CdAsTe3 (C2/m)
functional: optB88-vdW
cell volume V: 675.9 Å³
number of formula units Z: 4

SrB2PtO6 (R-3)
functional: LDA
cell volume V (hexagonal axes, Z = 3): 332.6 Å³